| formula | space group | case | method | result | experiment |
|---|---|---|---|---|---|
| MoW3Te8 | Imm2 | -1% biaxial strain in the (010) plane | PBE0 | calculated band gap 1.85 eV | - |
| L12 VPt3 | - | -3% uniaxial deformation along [001] | HISS | net moment 0.31 μB/atom | unstrained VPt3 (Cu3Au type, Pm-3m): saturation moment per atom 0.0253 μB (atomically ordered) |
| La4GeBiTe2(10-1) slab | No. 10 | La termination above BiTe and, on the other side, La2GeTe termination above La | r2SCAN+rVV10 | mean surface energy 0.66 J/m²; mean tensile surface stress averaged over directions 0.9 N/m | - |
| Mg2Ti2Ir3 | No. 166 | - | r2SCAN | volume 16.7 Å³/atom | - |
| zinc-blende BeSe | - | temperature: 300 | HSE06 | lattice thermal conductivity along c at 300 K by the Boltzmann equation in HSE06 109.42 W/(m K) | - |
| Ag3NSeO3 | No. 161 | neutral vacancy on the O sublattice, O-rich growth conditions | r2SCAN | unrelaxed formation energy 1.62 eV; change of net moment 0.0 μB | - |
| ordered Ba0.25Ca0.75Mg | No. 123 | - | r2SCAN | unscreened plasma energy of free electrons 3.79 eV; lowest plasmon 9.33 eV; plasmonic quality −ε1/ε2 at 633 nm 0.52; sunlight absorbed by an opaque piece 34 %; daylight through a 10 nm film 38 %; width of hyperbolic range 0.00 eV | - |
| ZrPbO4 | No. 119 | - | SevenNet-l3i5 (machine-learned potential) | elastic constant C44 14.57 GPa; Poisson's ratio (Hill average) 0.411 | - |